## C26H28CoN4O12 (P-1)
r²SCAN+rVV10 results
energy above hull: 190 meV/atom
cohesive energy: 4.97 eV/atom
density: 1.59 g/cm³

## Fe$_2$O$_{13}$Ru$_2$Sr$_8$ (C2/m, no. 12), at 600 K
r²SCAN+U results
lattice thermal conductivity: 2.2 W/(m K)
isotopically pure lattice thermal conductivity: 2.2 W/(m K)
lattice thermal conductivity in 100 nm grains: 1.9 W/(m K)
lattice thermal diffusivity: 0.81 mm²/s
isochoric heat capacity: 2.68 MJ/(m³ K)
heat capacity weighted anharmonic linewidth percent of frequency: 5.6

## C$_3$Cr$_2$NTi$_2$ (R$\bar{3}$m, no. 166)
r²SCAN results
volume: 9.0 Å³/atom

## W2Ru4IrPt (P1)
HSE results
remark: doubtful: it includes the strain energy of another functional's geometry
energy relative to the Amm2 order: -3.365 meV/atom

## Co$_2$IrNiZr$_2$ (C2/m, no. 12)
r²SCAN results
mean distance from the Ir site to its 6 nearest neighbours: 2.509 Å

## Cs2NaLiTe2 (P-4m2)
r²SCAN+rVV10 shifted to the HSE06 gap results
refractive index at long wavelengths: 2.09
electronic permittivity: 4.35
refractive index at 589 nm: 2.22
birefringence at long wavelengths: 0.003
birefringence at 589 nm: 0.009
Abbe number: 11

## Nd3TaO7 (C2221), at 300 K
r²SCAN results
median speed (heat carriers along the best direction): 2.7 km/s
median lifetime (heat carriers along the best direction): 11 ps

## 4H-tin diselenide, at 600 K
r²SCAN+rVV10 results
median free path (heat carriers): 16 nm
median speed (heat carriers): 2.2 km/s
median lifetime (heat carriers): 5.0 ps

## CoNiO$_6$Pr$_2$ (R$\bar{3}$, no. 148)
r²SCAN+U results
electrons per atom (filled shells, O 2p): 5.0
band centre from the valence band top (filled shells, O 2p): -2.95 eV

## C$_{11}$H$_{11}$ClNO$_5$Re (Pc, no. 7)
r²SCAN+rVV10 shifted to the HSE06 gap results
onset of direct absorption at 1 per μm: 3.84 eV
calculated onset above band gap: 0.03 eV
onset of direct absorption at 10 per μm: 3.95 eV
direct absorption at 589 nm: 0.00 per μm
efficiency of an ideal solar cell 0.5 μm thick by direct absorption: 0.2 %

## gamma-H$_3$NiZr
r²SCAN results
bulk modulus: 161 GPa

## F$_3$Xe (P2$_1$/c, no. 14)
r²SCAN+rVV10 shifted to the HSE06 gap results
onset of direct absorption at 1 per μm: 4.83 eV
calculated onset above band gap: 0.15 eV
onset of direct absorption at 10 per μm: 6.16 eV
direct absorption at 589 nm: 0.00 per μm
efficiency of an ideal solar cell 0.5 μm thick by direct absorption: 0.0 %

## AgBiCaS$_3$ (P2$_1$/m, no. 11)
HSE results
calculated band gap: 2.00 eV

## OI-hafnium oxide, valence-band holes
HSE06 + SOC results
Seebeck coefficient at 600 K (doping 1e+18 per cm³): 812 μV/K
Seebeck coefficient at 600 K (doping 1e+19 per cm³): 614 μV/K
Seebeck coefficient at 600 K (doping 1e+20 per cm³): 417 μV/K
Seebeck coefficient at 600 K (doping 1e+21 per cm³): 228 μV/K

## CaMn2NAs (Cmcm), neutral Ca vacancy, 30-atom cell, from the pure elements
HSE results
remark: doubtful: it includes the strain energy of another functional's geometry
formation energy: 5.27 eV

## Fm$\bar{3}$m iridium (110) grown on R$\bar{3}$m yttrium oxyfluoride (0001), coincidence cell 2
r²SCAN+rVV10 results
shortest distance across: 2.30 Å
interface dipole: 1.07 eV

## Ge3N4 (P31c), interstitial Ge
r²SCAN with HSE06 band edges results
zero phonon line (hole capture at charge +1): 2.76 eV
relaxation energy (hole capture at charge +1): 0.89 eV
mean phonon energy (hole capture at charge +1): 52 meV
lower bound on the Huang Rhys factor (hole capture at charge +1): 17.3
classical barrier to nonradiative capture (hole capture at charge +1): 0.98 eV
emission peak if radiative (hole capture at charge +1): 1.87 eV

## Bi1.75As0.25S3 (Pnma), random alloy
r²SCAN+rVV10 results
mixing energy: 1.0 meV/atom
interaction parameter: 0.023 eV per shared site
density: 6.41 g/cm³
volume above Vegard's law: 0.8 %

## Pt$_4$Sc$_5$Si$_6$ (Immm, no. 71)
r²SCAN results
unscreened plasma energy of free electrons: 2.28 eV
least unscreened plasma energy over polarisations: 1.42 eV
lowest plasmon: 18.24 eV
sunlight absorbed by an opaque piece: 51 %
daylight through a 10 nm film: 23 %
width of hyperbolic range: 0.00 eV

## amorphous O-Si-N (36.4 at.% Si and 18.2 at.% N, balance O), V$_{\mathrm{O}}$
HSE results
remark: this method missed its lab check in oxides; a learned potential made the glass; HSE06 spreads holes too much in silica
standard deviation over sites of the vertical level above valence band (charge +2 to +1): 0.57 eV
standard deviation over sites of the vertical level above valence band (charge +1 to 0): 0.69 eV
standard deviation over sites of the vertical level above valence band (charge -1 to 0): 1.15 eV
standard deviation over sites of the vertical level above valence band (charge -2 to -1): 0.76 eV

## CuLi$_3$Np$_2$S$_6$ (C2/m, no. 12)
r²SCAN results
nearest neighbours (Li–S): 2.65 Å
nearest neighbours (Cu–S): 2.66 Å
nearest neighbours (Np–S): 2.69 Å

## Ca$_3$Ga (P2$_1$/m, no. 11)
r²SCAN results
elastic constant (C44): 20.3 GPa
elastic constant (C55): 13.3 GPa
elastic constant (C66): 11.0 GPa
elastic constant (C15): -1.6 GPa
elastic constant (C25): 6.3 GPa
elastic constant (C35): -7.0 GPa

## F$_6$FeFrNi (Imma, no. 74)
r²SCAN+U results
electron mass (along b): 4.0 m_e

## amorphous O-Y (40 at.% Y, balance O), holes trapped by the film itself
HSE results
remark: this method failed its lab check; a learned potential made the glass
standard deviation over sites of the transition level above valence band (+2/+1): 0.33 eV
standard deviation over sites of the transition level above valence band (+1/0): 0.12 eV
standard deviation over sites of the transition level above valence band (+2/0): 0.23 eV

## RuSn$_3$Sr(100) (I4mm, no. 107), 4.8 Å film
HSE results
remark: doubtful: it includes the strain energy of another functional's geometry
surface energy: 0.82 J/m2

## AgBaScSe$_3$ (P2$_1$/m, no. 11), V$_{\mathrm{Se}}$, site 2e at 0.73 0.25 0.95
r²SCAN+rVV10 with HSE06 band edges results
remark: further charges may be stable
emission width at 300 K (electron capture at charge +2): 0.38 eV

## Cu$_2$MgS$_2$ (P$\bar{3}$m1, no. 164), negative charge carriers (e⁻)
HSE06 + SOC results
Seebeck coefficient at 600 K (doping 1e+18 per cm³): -376 μV/K
Seebeck coefficient at 600 K (doping 1e+19 per cm³): -189 μV/K
Seebeck coefficient at 600 K (doping 1e+20 per cm³): -62 μV/K

## Mg2RuH4 (Cmcm)
HSE results
electronic permittivity: 5.72
refractive index: 2.39
birefringence: 0.362
reflectance below the gap: 0.168
electronic polarisability: 10.2 Å³ per formula unit

## O$_6$Sr$_3$Ti$_2$ (I4/mmm, no. 139)
r²SCAN results
formation energy: -3.15 eV/atom

## CoMnP$_2$Y (I$\bar{4}$m2, no. 119)
r²SCAN results
field gradient Vzz (Y): -2.66 ×10²¹ V/m²
field gradient's asymmetry (Y): 0.00
field gradient Vzz (Mn): -0.73 ×10²¹ V/m²
field gradient's asymmetry (Mn): 0.00
quadrupole coupling size (Mn): 5.81 MHz
highest NQR line (Mn): 1.74 MHz

## AgAsS (Pnma)
r²SCAN shifted to the HSE06 gap results
calculated onset above band gap: 0.24 eV
direct absorption at 589 nm: 14 per μm
efficiency of an ideal solar cell 0.5 μm thick by direct absorption: 16.2 %

## Bi$_4$Ni (P4/nbm, no. 125)
r²SCAN+rVV10 results
reflectance (450 nm): 67 %
reflectance (550 nm): 67 %
reflectance (633 nm): 68 %
reflectance (650 nm): 69 %